At the r²SCAN level, Gd3BiRu4O14 (R-3m) shows an average net Bader charge per Gd atom of 2.19 e, an average net Bader charge per Bi atom of 2.00 e, an average net Bader charge per Ru atom of 1.89 e and an average net Bader charge per O atom of -1.15 e.
According to r²SCAN+rVV10, C18H20CuN6O8 (P-1, no. 2) has a K0 of 27 GPa.